* titanium germanide Ti$_3$Ge (space group Pm$\bar{3}$n, cubic): PBEsol+DMFT Sommerfeld constant 18.128 mJ/(mol K²)
* sodium americium sulfide NaAm$_2$S$_3$ (space group Immm, orthorhombic): r²SCAN distance to the convex hull 0.0 meV atom⁻¹, cohesive energy (E$_{coh}$) 4.45 eV/atom, density of states at the Fermi energy 0.71 per eV per atom, Sommerfeld parameter γ from the bare DOS at E$_F$ 10.08 mJ/(mol K²), volumetric mass density 6.99 g/cc, formation energy with SOC -2.046 eV/atom
* Y-Os compound Y$_3$Os (space group Pnma, orthorhombic): r²SCAN distance to the convex hull 0.0 meV atom⁻¹, cohesive energy (E$_{coh}$) 5.36 eV/atom, density of states at the Fermi energy 0.70 per eV per atom, Sommerfeld parameter γ from the bare DOS at E$_F$ 6.56 mJ/(mol K²), volumetric mass density 7.06 g/cc, formation energy with SOC -0.225 eV/atom
* 2H-VS2 (space group P63/mmc), double counting: fixed, bands: r2scan, kelvin: 600: r2SCAN+DMFT at 600 K with a fixed double counting percentage of magnetic-ion-derived states at the poorer edge of the DMFT gap E$_g$, reported as 0 if E$_g$ is zero or set by a wide band 0.00 %, electronic heat capacity coefficient by DMFT 10.8 mJ/(mol K²)
* titanium niobium carbide Ti$_3$Nb$_2$C$_4$ (space group C2/m, monoclinic): r²SCAN lattice vibrational entropy at 50 K 3.6 J/(mol K), lattice vibrational entropy at 100 K 21.6 J/(mol K), lattice vibrational entropy at 200 K 79.2 J/(mol K), lattice vibrational entropy at 298 K 135.9 J/(mol K), lattice vibrational entropy at 600 K 265.5 J/(mol K), lattice vibrational entropy at 1000 K 373.5 J/(mol K)
* Ru-Ni compound Ru$_3$Ni$_5$ (space group Cmmm, orthorhombic): PBEsol+DMFT Sommerfeld constant 45.096 mJ/(mol K²)
* non-crystalline indium germanium zinc aluminum oxide (Ge/(In+Ge+Zn+Al) = 0.22, Zn/(In+Ge+Zn+Al) = 0.13, Al/(In+Ge+Zn+Al) = 0.12): r2SCAN+rVV10 (remark: a learned potential made the glass) phonon contribution to the entropy at 300 K 2.48 k_B per atom, zero-point energy (ZPE) 68.3 meV atom⁻¹
* AgAu5Zn3 (space group P63/mcm): r²SCAN distance to the convex hull 18 meV atom⁻¹, cohesive energy (E$_{coh}$) 2.88 eV/atom, density of states at the Fermi energy 0.26 per eV per atom, Sommerfeld parameter γ from the bare DOS at E$_F$ 5.49 mJ/(mol K²), volumetric mass density 14.52 g/cc, formation energy with SOC -0.169 eV/atom
* barium manganese nitride BaMnN$_3$ (space group Cmcm, orthorhombic), (100) facet, 4.2 Å slab: PBEsol+DMFT Sommerfeld constant 24.325 mJ/(mol K²)
* La-Ru-Zn compound La$_3$RuZn$_2$ (space group P4/mmm, tetragonal): PBEsol+DMFT Sommerfeld constant 17.310 mJ/(mol K²)
* neptunium americium oxide NpAm$_6$O$_{12}$ (space group R$\bar{3}$, rhombohedral): r2SCAN+U distance to the convex hull 0.0 meV atom⁻¹, density of states at the Fermi energy 0.47 per eV per atom, Sommerfeld parameter γ from the bare DOS at E$_F$ 21.1 mJ/(mol K²), volumetric mass density 10.94 g/cc, DOS at E$_F$ with SOC 0.60 per eV per atom
* Ir-Ru compound Ir$_3$Ru (space group Fmmm, orthorhombic): PBEsol+DMFT Sommerfeld constant 9.244 mJ/(mol K²)
* Ti5Si (space group R32), element: Ti: a learned potential, harmonic, on a structure that the potential relaxed and DFT didn't first phononic band gap edge ratio from a machine-learned interatomic potential (upper/lower, 1 when there is no gap) 1.02, zero-point energy from a machine-learned potential 42.3 meV atom⁻¹, vibrational entropy at 298 K by a learned potential 152.4 J/(mol K), Ti phonon band center (MLIP) 220 cm⁻¹, rms displacement of Ti along one axis at 298 K from a machine-learned potential 0.073 angstrom
* zincblende gallium(III) arsenide (GaAs): PET-OMAD-S (machine-learned potential) average linear thermal expansion coefficient at 300 K 6.289 ×10⁻⁶ K⁻¹, Grüneisen constant γ at 300 K 0.703, constant-pressure heat capacity (Cp) at 300 K 46.86 J/(mol K), absolute entropy at 298.15 K 67.66 J/(mol K); vs measured: linear thermal expansion coefficient = 5.7 10⁻⁶/K (zincblende), Grüneisen parameter = 0.72 (298 K), heat capacity = 50.6 J/(mol K) (zincblende, 300 K), standard entropy = 15.34 cal/(mol K) (single crystal, 298 K)
* AgC3N2H6S (space group P-1): r2SCAN+rVV10 lattice vibrational entropy at 50 K 35 J/(mol K), lattice vibrational entropy at 100 K 79 J/(mol K), lattice vibrational entropy at 200 K 147 J/(mol K), lattice vibrational entropy at 298 K 199 J/(mol K), lattice vibrational entropy at 600 K 321 J/(mol K), lattice vibrational entropy at 1000 K 438 J/(mol K)
* nickel cobalt selenide Ni$_2$CoSe$_6$ (space group C2/m, monoclinic): r2SCAN+rVV10 distance to the convex hull 34 meV atom⁻¹, cohesive energy (E$_{coh}$) 3.76 eV/atom, density of states at the Fermi energy 0.29 per eV per atom, Sommerfeld parameter γ from the bare DOS at E$_F$ 6.21 mJ/(mol K²), volumetric mass density 6.26 g/cc
* copper nickel tin sulfide CuNi$_3$Sn$_2$S$_8$ (space group Imm2, orthorhombic): r²SCAN distance to the convex hull 42 meV atom⁻¹, cohesive energy (E$_{coh}$) 3.88 eV/atom, density of states at the Fermi energy 0.42 per eV per atom, Sommerfeld parameter γ from the bare DOS at E$_F$ 14.0 mJ/(mol K²), volumetric mass density 4.78 g/cc, formation energy with SOC -0.450 eV/atom
* Li2GaAlSe4 (space group I-4): r²SCAN heat capacity C$_v$ at 50 K 53.6 J/(mol K), heat capacity C$_v$ at 100 K 104.8 J/(mol K), heat capacity C$_v$ at 200 K 160.0 J/(mol K), heat capacity C$_v$ at 298 K 179.2 J/(mol K), heat capacity C$_v$ at 600 K 194.4 J/(mol K), heat capacity C$_v$ at 1000 K 197.6 J/(mol K)
* SrGa2Te2Se2 (space group Cccm): r2SCAN+rVV10 heat capacity C$_v$ at 50 K 76.3 J/(mol K), heat capacity C$_v$ at 100 K 128.8 J/(mol K), heat capacity C$_v$ at 200 K 159.6 J/(mol K), heat capacity C$_v$ at 298 K 167.3 J/(mol K), heat capacity C$_v$ at 600 K 172.9 J/(mol K), heat capacity C$_v$ at 1000 K 174.3 J/(mol K)
* tantalum dihydride (TaH2) (space group Fm$\bar{3}$m, cubic): r²SCAN distance to the convex hull 45 meV atom⁻¹, cohesive energy (E$_{coh}$) 4.32 eV/atom, density of states at the Fermi energy 0.34 per eV per atom, Sommerfeld parameter γ from the bare DOS at E$_F$ 2.43 mJ/(mol K²), volumetric mass density 13.24 g/cc, formation energy with SOC -0.108 eV/atom
* non-crystalline IGTO (In:Ga:Sn = 58:30:12): r2SCAN+rVV10 (remark: a learned potential made the glass) phonon contribution to the entropy at 300 K 2.56 k_B per atom, zero-point energy (ZPE) 64.3 meV atom⁻¹
* barium zirconium ruthenium oxide Ba$_3$ZrRu$_2$O$_9$ (space group P6$_3$/mmc, hexagonal): r²SCAN distance to the convex hull 6 meV atom⁻¹, cohesive energy (E$_{coh}$) 5.90 eV/atom, density of states at the Fermi energy 0.28 per eV per atom, Sommerfeld parameter γ from the bare DOS at E$_F$ 10.1 mJ/(mol K²), volumetric mass density 6.77 g/cc
* Ta-Fe-Al compound Ta$_3$Fe$_8$Al (space group P3m1, trigonal): r²SCAN distance to the convex hull 34 meV atom⁻¹, cohesive energy (E$_{coh}$) 5.51 eV/atom, density of states at the Fermi energy 0.58 per eV per atom, Sommerfeld parameter γ from the bare DOS at E$_F$ 16.4 mJ/(mol K²), volumetric mass density 10.66 g/cc, formation energy with SOC -0.111 eV/atom
* Ti-Sn compound Ti$_2$Sn (space group Cmcm, orthorhombic): r²SCAN distance to the convex hull 26 meV atom⁻¹, cohesive energy (E$_{coh}$) 4.57 eV/atom, density of states at the Fermi energy 0.67 per eV per atom, Sommerfeld parameter γ from the bare DOS at E$_F$ 4.74 mJ/(mol K²), volumetric mass density 6.38 g/cc, formation energy with SOC -0.358 eV/atom